formula & space group & case & theory & remark & result \\
\hline
AlIn3Sb4 & No. 121 & substitutional Er impurity at the In site, 2a site, fractional coordinates 0, 0, 0, growth limit where the defect forms most readily & r²SCAN+rVV10 with HSE06 band edges & - & formation energy at the VBM for charge state 0 1.61 eV; formation energy at the VBM for charge state -1 3.26 eV \\
tetragonal Pb$_{2}$ZrTiO$_{6}$ (PZT 50/50) & P4mm & Co$_\text{Zr}$, in the growth that favours it most & r²SCAN with HSE06 band edges & further charges may be stable & formation energy at the VBM for charge state -3 7.01 eV \\